Ac2C2I (C2/c) by optB86b-vdW -> density 7.81 g/cm³, energy above competing phases -73 meV/atom, states at Fermi level 0.38 per eV per atom
Ga2Sr6O (Fm-3m) by r²SCAN -> density 3.917 g/cm³, mean distance to the nearest neighbour 2.804 Å, lattice constant a 10.49 Å, mean distance from the Ga site to its 12 nearest neighbours 3.710 Å
SnLi4O4 (Cmcm) by GGA-PBEsol -> density 3.700 g/cm³, mean distance to the nearest neighbour 1.946 Å, lattice constant a 8.163 Å, lattice constant b 7.276 Å, lattice constant c 6.362 Å, mean distance from Sn to its 4 nearest neighbours 1.975 Å
BeKAs (P-6m2) by r²SCAN -> density 3.001 g/cm³, mean distance to the nearest neighbour 2.639 Å, lattice constant a 3.875 Å, lattice constant c 5.235 Å, mean distance from the K site to its 12 nearest neighbours 3.443 Å
glassy Si0.92La0.08O0.518N0.962 by r²SCAN+rVV10 (remark: a learned potential made the glass) -> density 3.27 g/cm³
Sc6CsSe8 (P2/m) by r²SCAN -> density 4.34 g/cm³, energy above competing phases 20 meV/atom, cohesive energy 4.90 eV/atom, states at Fermi level 0.32 per eV per atom
Sc7Ti22TaW3N33 (P1) by r²SCAN -> density 6.38 g/cm³, cohesive energy 6.68 eV/atom, states at Fermi level 0.32 per eV per atom
Sn4MnTi (P6222) by r²SCAN -> density 7.33 g/cm³, energy above competing phases 36 meV/atom, cohesive energy 3.60 eV/atom, states at Fermi level 0.43 per eV per atom
YFe5Al7 (Imm2) by r²SCAN -> density 4.91 g/cm³, energy above competing phases -4 meV/atom, cohesive energy 4.41 eV/atom, states at Fermi level 0.39 per eV per atom
Fe3MgO4 (Pmn21) by r²SCAN+U -> density 4.55 g/cm³, energy above competing phases 53 meV/atom
CsNO2 (Imm2) by HSE -> density 2.847 g/cm³, mean distance to the nearest neighbour 1.724 Å, lattice constant a 4.727 Å, lattice constant b 6.215 Å, lattice constant c 7.105 Å, mean distance from the Cs site to its 7 nearest neighbours 3.221 Å [experiment: CsNO2 (cubic, Pm-3m): density = 3.5 g/cm³]
amorphous Zr77P23 by r²SCAN (remark: a learned potential made the glass) -> density 6.235 g/cm³, mean coordination 11.853, mean bond length 3.087 Å, formation energy -0.659 eV/atom
Si15C17 (Pm) by r²SCAN -> density 3.24 g/cm³, energy above competing phases 100 meV/atom, cohesive energy 6.41 eV/atom
BaP8 (P-1) by r²SCAN+rVV10 -> density 3.22 g/cm³, energy above competing phases -3 meV/atom, cohesive energy 3.81 eV/atom
Nb3RhTl4O14 (R-3m) by r²SCAN -> density 8.22 g/cm³, energy above competing phases 52 meV/atom, cohesive energy 5.11 eV/atom
CrCoP (Pnma) by r²SCAN -> density 6.84 g/cm³, energy above competing phases -125 meV/atom, cohesive energy 4.42 eV/atom, states at Fermi level 0.49 per eV per atom